Within r²SCAN, orthorhombic Zr<sub>3</sub>TiNb<sub>2</sub>Ge<sub>4</sub> [Amm2] is found to have a unit cell volume of 359.1 Å³ and a number of atoms in the cell of 20.
trigonal Fe<sub>3</sub>Ga<sub>5</sub>O<sub>12</sub> [P-3m1] was studied in r²SCAN, where its unit cell volume (20 atoms) equals 207.2 Å³ and its volume per atom equals 10.36 Å³.
Within PBE+D3, trigonal Cd<sub>5</sub>MgS<sub>2</sub>Se<sub>4</sub> [P3m1] is found to have a volume of the unit cell (12 atoms) of 321.1 Å³.
triclinic Sr<sub>2</sub>Lu<sub>6</sub>O<sub>11</sub> [P1] was studied in HSE, where its unit-cell volume (57 atoms) equals 786.0 Å³.
Within GGA-PBEsol, NbAg [Cmmm] is found to have a cell volume (Z = 2) of 67.63 Å³ and a volume per atom of 16.91 Å³.
orthorhombic La<sub>4</sub>RhSi<sub>3</sub> [Pmm2] was studied in r²SCAN, where its conventional cell volume equals 204.2 Å³ and its number of formula units Z equals 1.
orthorhombic silicon(IV) oxide [Ibam] was studied in r2SCAN+D3(BJ)-ATM, where its unit cell volume equals 455.8 Å³, its number of atoms in the cell equals 36 and its volume per atom equals 12.66 Å³.
In3AlP2As2 [Fmm2] was studied in GGA-PBEsol, where its cell volume equals 810.7 Å³ and its number of formula units Z equals 4.
Within r2SCAN+rVV10, tetragonal CdAl<sub>2</sub>SiAs<sub>4</sub> [I-42m] is found to have a unit cell volume (Z = 2) of 369.6 Å³.
orthorhombic GaAsO<sub>3</sub> [Pnma] was studied in r²SCAN, where its unit cell volume equals 212.4 Å³ and its number of atoms in the cell equals 20.
Within vdW-DF-cx, monoclinic Pt<sub>3</sub>GeSi<sub>2</sub> [Cm] is found to have a volume of the conventional unit cell of 198.7 Å³ and a number of atoms in the cell of 12.
Within HSE, rhombohedral Ga<sub>4</sub>AlPSb<sub>4</sub> [R3m] is found to have a unit cell volume (hexagonal axes) of 818.1 Å³, a number of formula units Z of 3 and a volume per atom of 27.27 Å³.
orthorhombic TiWMoSi<sub>6</sub> [Fmm2] was studied in PET-MAD-S 1.6 (machine-learned potential), where its volume of the unit cell (Z = 4) equals 483.3 Å³.
Within GGA-PBEsol, tetragonal Mg<sub>3</sub>Cu<sub>2</sub>Pb [P4/mmm] is found to have a cell volume (6 atoms) of 110.9 Å³.
Within r²SCAN, tetragonal Ti<sub>3</sub>Re<sub>2</sub>NiCu<sub>3</sub> [I4mm] is found to have a unit cell volume of 244.1 Å³ and a number of atoms in the cell of 18.
Within r²SCAN, orthorhombic Zr<sub>3</sub>NiO [Cmcm] is found to have a cell volume V (20 atoms) of 320.8 Å³ and a volume per atom of 16.04 Å³.
Within EAM (force field), trigonal CuPdAu<sub>7</sub> [P312] is found to have a cell volume V of 145.8 Å³, a number of atoms in the cell of 9 and a volume per atom of 16.20 Å³.
Within r²SCAN, orthorhombic TiCoCu<sub>2</sub> [Pmmn] is found to have a cell volume of 96.72 Å³ and a number of atoms in the cell of 8.
Within GGA-PBEsol, triclinic FePdNi<sub>2</sub>Pt [P1] is found to have a volume of the conventional unit cell (10 atoms) of 125.0 Å³.
trigonal GaAlNAs [P3m1] was studied in SCAN, where its volume of the conventional unit cell (4 atoms) equals 66.15 Å³.
Within r²SCAN, rhombohedral Co<sub>2</sub>ZnC [R3m] is found to have a unit cell volume (hexagonal axes, 12 atoms) of 121.7 Å³.
trigonal Ti<sub>3</sub>Mn<sub>5</sub>Co<sub>3</sub>Zn [P3m1] was studied in GGA-PBEsol, where its unit cell volume (Z = 1) equals 142.4 Å³.
Within GGA-PBEsol, triclinic LiCdInSe<sub>3</sub> [P1] is found to have a unit cell volume (6 atoms) of 158.9 Å³ and a volume per atom of 26.49 Å³.
Within MACE-MPA-0 (machine-learned potential), Cd₂Ag₄Si₂SeSTe₆ [P1, #1] is found to have a volume of the unit cell of 489.5 Å³ and a number of atoms in the cell of 16.
Within r²SCAN, tetragonal ordered Hf<sub>0.5</sub>Zr<sub>0.5</sub>H<sub>2</sub> [P4/mmm] (remark: doubtful: the cells may differ in a second way, such as a distortion that only some of them made, so their differences needn't come from the stated change) is found to have a cell volume V of 53.41 Å³, a number of atoms in the cell of 6 and a volume per atom of 8.902 Å³.
Within r²SCAN, ScNi2Si2 [I4/mmm] is found to have a unit-cell volume of 137.1 Å³ and a number of formula units Z of 2.
Within r2SCAN+rVV10, monoclinic Cm<sub>4</sub>Po<sub>3</sub>S<sub>4</sub> [C2/m] is found to have a unit cell volume (22 atoms) of 654.9 Å³ and a volume per atom of 29.77 Å³.
monoclinic Zr<sub>4</sub>NiSi<sub>4</sub> [C2/m] was studied in r²SCAN, where its conventional cell volume equals 300.6 Å³, its number of atoms in the cell equals 18 and its volume per atom equals 16.70 Å³.
Within r²SCAN, AlRe4O12 [P21/c] is found to have a cell volume (Z = 2) of 366.9 Å³.
tetragonal BiScSnO<sub>6</sub> [P4<sub>2</sub>nm] was studied in r2SCAN+rVV10, where its volume of the unit cell (18 atoms) equals 225.9 Å³.
hexagonal NiSn<sub>8</sub> [P-62m] was studied in GGA-PBEsol, where its unit-cell volume equals 222.1 Å³ and its number of atoms in the cell equals 9.
Within PBEsol+U, SrMgHfTiO6 [F-43m] is found to have a conventional cell volume of 499.3 Å³, a number of formula units Z of 4 and a volume per atom of 12.48 Å³.